Computed values

With r²SCAN, we obtain for Si0.57Al0.43O0.968N0.545 glass (remark: a learned potential made the glass) a formation energy of -2.245 eV/atom. Calculations on amorphous Si11Sb8Se81 with r2SCAN+D3 (remark: a learned potential made the glass; the network and its density may be an artifact of the potential) yield a formation energy of -0.120 eV/atom. With r2SCAN+D3, we obtain for Si19Se81 glass (remark: a learned potential made the glass) a formation energy of -0.194 eV/atom. Calculations on Si0.48Y0.45Ti0.07O1.403N0.248 glass with r²SCAN (remark: a learned potential made the glass) yield a formation energy of -3.040 eV/atom. With r²SCAN, we obtain for Si0.59Ta0.23Sc0.18O1.35N0.45 glass (remark: a learned potential made the glass) a formation energy of -2.510 eV/atom. Calculations on 73.7SiO2–17Al2O3–9.4MgO glass (mol%) with r²SCAN (remark: a learned potential made the glass) yield a formation energy of -2.959 eV/atom. Calculations on Sb21Te54.5Se24.5 glass with r2SCAN+D3 (remark: a learned potential made the glass) yield a formation energy of -0.008 eV/atom. Calculations on Si0.7Ta0.3O1.617N0.355 glass with r²SCAN (remark: a learned potential made the glass) yield a formation energy of -2.503 eV/atom.